First-principles data

[r2SCAN] Cu2IrZn (space group P4/mmm): unit cell volume (Z = 1) = 50.42 Å³
[LDA] Cd1 Rb2 Sb2 Zn1 (space group No. 187): unit cell volume (6 atoms) = 196.3 Å³
[PBEsol] Cr3VAl4 (space group P4/mmm): unit cell volume = 109.0 Å³, number of atoms in the cell = 8
[r2SCAN+rVV10] C7H5Br2NO2 (space group No. 2): unit cell volume = 401.8 Å³, number of formula units Z = 2
[r2SCAN] HfSnN2 (space group R-3m): unit cell volume (hexagonal axes) = 168.1 Å³, number of atoms in the cell = 12
[r2SCAN-L] Sc3 Zr1 (space group No. 123): unit cell volume (4 atoms) = 96.50 Å³
[MACE-MPA-0 (machine-learned potential)] Co3 Si2 (space group No. 187): unit cell volume (5 atoms) = 59.89 Å³
[r2SCAN+U] La5 Mn1 O16 Os3 (space group No. 2): unit cell volume (Z = 1) = 325.2 Å³, volume per atom = 13.01 Å³
[r2SCAN+U] Ca1 F8 Mg2 V1 (space group No. 65): unit cell volume (Z = 2) = 298.6 Å³, volume per atom = 12.44 Å³
[revTPSS] cubic Cs2AgInCl6: unit cell volume = 1171 Å³, number of atoms in the cell = 40
[PBE] Cu1 In2 Ni3 (space group No. 187): unit cell volume (Z = 1) = 86.60 Å³, volume per atom = 14.43 Å³
[r2SCAN-L] O4 Pb1 Pt1 (space group No. 109): unit cell volume (24 atoms) = 303.9 Å³, volume per atom = 12.66 Å³
[r2SCAN+rVV10] Sc6 Se4 Te1 (space group No. 12): unit cell volume = 479.8 Å³, number of formula units Z = 2, volume per atom = 21.81 Å³
[r2SCAN] Co2 Ge1 Zn1 (space group No. 65): unit cell volume = 91.84 Å³, number of atoms in the cell = 8, volume per atom = 11.48 Å³
[HSE06] Be3 Cd1 Te4 (space group No. 215): unit cell volume (Z = 1) = 202.9 Å³, volume per atom = 25.37 Å³
[r2SCAN] Ag2Ga5Al4 (space group C2/m): unit cell volume (Z = 2) = 385.7 Å³
[r2SCANh] As1 Hf1 Rb1 S1 (space group No. 160): unit cell volume (hexagonal axes) = 307.4 Å³, number of formula units Z = 3
[PET-OMat-S (machine-learned potential)] Ag2 Mn1 Sn1 (space group No. 225): unit cell volume = 299.2 Å³, number of formula units Z = 4, volume per atom = 18.70 Å³
[r2SCAN] Cs1 I3 Pb1 (space group No. 140): unit cell volume = 988.5 Å³, number of formula units Z = 4
[r2SCAN+rVV10] Np2 Rb3 S6 Y1 (space group No. 12): unit cell volume (24 atoms) = 673.7 Å³, volume per atom = 28.07 Å³
[r2SCAN+U+rVV10] RbHgFe2Br8 (space group P-1): unit cell volume (Z = 4) = 1603 Å³, volume per atom = 33.40 Å³
[PBEsol] Ba2SrCaS4 (space group P2/m): unit cell volume = 224.2 Å³, number of formula units Z = 1
[r2SCAN] Co1 Pt3 Sc4 (space group No. 47): unit cell volume (Z = 1) = 138.1 Å³, volume per atom = 17.26 Å³
[WC] Al3 Mg2 Sb3 Te3 Zn1 (space group No. 8): unit cell volume = 742.4 Å³, number of formula units Z = 2
[PBEsol] Mg6SnAs (space group Amm2): unit cell volume = 352.0 Å³, number of atoms in the cell = 16, volume per atom = 22.00 Å³
[PBE+D3(BJ)] AuHg3S2 (space group Pmma): unit cell volume (12 atoms) = 284.4 Å³, volume per atom = 23.70 Å³
[SevenNet-0 (machine-learned potential)] La3ScPt4 (space group P4/mmm): unit cell volume = 183.8 Å³, number of formula units Z = 1
[MACE-MPA-0 (machine-learned potential)] Ga1 Li1 S4 Ta1 (space group No. 74): unit cell volume = 554.5 Å³, number of atoms in the cell = 28
[r2SCAN] Mo2 N3 Sc1 (space group No. 194): unit cell volume = 123.7 Å³, number of formula units Z = 2
[r2SCAN+rVV10] Ge1 In1 Mn2 (space group No. 107): unit cell volume = 141.1 Å³, number of formula units Z = 2
[r2SCANh] Be8Cd7PbGe16P32 (space group I-4): unit cell volume = 2556 Å³, number of atoms in the cell = 128
[PBEsol] Al2 B1 In1 N4 (space group No. 111): unit cell volume = 81.78 Å³, number of formula units Z = 1